We ran r2SCAN+rVV10 with HSE06 band edges on the P2<sub>1</sub>3 PdGa (110)/P3<sub>1</sub>21 germanium dioxide (10-11) interface (remark: this method failed a lab check: a barrier's change between two metals on one substrate) and found that its barrier height Φ<sub>Bn</sub> is 0.84 eV and its barrier height Φ<sub>Bp</sub> is 4.60 eV. We ran MACE-MPA-0 (machine-learned potential) on intermetallic Li<sub>5</sub>Zn<sub>4</sub> [P-3m1, trigonal] and found that its c<sub>44</sub> is 21.25 GPa, its Poisson's ratio (Hill) is 0.233, its aggregate compressional wave velocity V<sub>P</sub> is 4.364 km s⁻¹, its transverse sound velocity v<sub>t</sub> of the polycrystalline aggregate is 2.574 km s⁻¹ and its Debye temperature from elastic constants is 344.5 K. When In<sub>2</sub>C<sub>3</sub>Te<sub>3</sub> [P3m1, trigonal] (temperature: 300) is calculated with Boltzmann equation in r2SCAN+rVV10 (remark: without scattering by electrons), the direction-averaged lattice thermal conductivity κ<sub>L</sub> at 300 K from dispersion-corrected r2SCAN is 66.5 W m⁻¹ K⁻¹, the smallest principal value of the lattice thermal conductivity tensor at 300 K from the Boltzmann transport equation with r²SCAN is 0.60 W m⁻¹ K⁻¹ and the lattice thermal conductivity anisotropy ratio κ<sub>max</sub>/κ<sub>min</sub> at 300 K (BTE, r2SCAN) is 164.74. When yttrium zirconium silicide (YZrSi<sub>2</sub>) [Amm2, orthorhombic] is calculated with DFT (r2SCAN), the colour parameter L* is 72, the a* coordinate in CIELAB color space is 1, the CIELAB b* is -2 and the CIELAB chroma C* is 2. When NaLiTeF<sub>6</sub> [P4<sub>2</sub>nm, tetragonal] is calculated with r2SCAN shifted to the HSE06 gap, the refractive index for 589 nm light polarised normal to the c axis is 1.64 and the refractive index n in the crystallographic c direction at λ = 589 nm is 1.66. We ran SevenNet-l3i5 (machine-learned potential) on Ti<sub>3</sub>NbCN<sub>3</sub> [P4/mmm, tetragonal] and found that its c<sub>44</sub> is 118.2 GPa, its Poisson's ratio (Hill) is 0.282, its aggregate compressional wave velocity V<sub>P</sub> is 8.884 km s⁻¹, its transverse sound velocity v<sub>t</sub> of the polycrystalline aggregate is 4.893 km s⁻¹ and its Debye temperature from elastic constants is 749.8 K. When B<sub>3</sub>N<sub>2</sub>P [Imm2, orthorhombic] (+3.6% biaxial strain parallel to (100), zero out-of-plane strain) is calculated with GW (G0W0 from HSE06), the calculated direct band gap is 1.762 eV. We ran DFT (r2SCAN) on Cu<sub>4</sub>CdZnSn<sub>2</sub>S<sub>8</sub>(001) [P-42m, tetragonal] and found that its surface energy is 0.37 J/m^2. We ran DFT (r2SCAN) on intermetallic Y<sub>3</sub>Ni<sub>8</sub>Pd [R3m, rhombohedral] and found that its 4d-projected local density of states at the Fermi level per eV per yttrium atom is 0.50, its 3d-projected local density of states at the Fermi level per eV per nickel atom is 0.82 and its 4d-projected local density of states at the Fermi level per eV per palladium atom is 0.25. When W<sub>3</sub>Se<sub>4</sub>S<sub>2</sub> [P-6m2, hexagonal] is calculated with r2SCAN+rVV10, the first-neighbor distance r(W–S) is 2.43 Å and the first-neighbor distance r(W–Se) is 2.52 Å. We ran r2SCAN+rVV10 on rubidium cadmium uranium selenide (Rb<sub>2</sub>CdU<sub>2</sub>Se<sub>6</sub>) [C2/m, monoclinic] and found that its calculated band gap of the insulating spin channel is 2.70 eV. We ran DFT (r2SCAN) on intermetallic Ta<sub>2</sub>RhPt<sub>6</sub> [C2/m, monoclinic] and found that its minimum Pt–Pt interatomic distance is 2.67 Å, its first-neighbor distance r(Ta–Pt) is 2.67 Å and its first-neighbor distance r(Ta–Rh) is 2.73 Å. When rubidium lutetium bromide (Rb<sub>3</sub>LuBr<sub>6</sub>) [R-3, rhombohedral] is calculated with DFT (PBEsol), the ΔE<sub>f</sub> is -1.94 eV atom⁻¹. When barium gallium germanide (Ba<sub>3</sub>Ga<sub>4</sub>Ge<sub>2</sub>) [C2/m, monoclinic] is calculated with DFT (r2SCAN), the main component V<sub>zz</sub> of the EFG tensor at Ge is -5.98 ×10²¹ V/m², the Ge quadrupolar asymmetry parameter η<sub>Q</sub> is 0.23, the size of the Ge NMR quadrupolar coupling C<sub>Q</sub> is 28.4 MHz and the Ge NQR frequency ν<sub>NQR</sub> (highest line) is 4.70 MHz. When Mg5ZnIn4 [P4/mmm] is calculated with DFT (r2SCAN), the absorptive part of the interband relative permittivity at 3 eV is 6.1 and the absorptive part of the interband relative permittivity at 5 eV is 1.2. We ran DFT (r2SCAN) on scandium iridium carbide (Sc<sub>3</sub>IrC<sub>4</sub>) [C2/m, monoclinic] and found that its electronic density of states at the Fermi level N(E<sub>F</sub>) is 0.17 per eV per atom.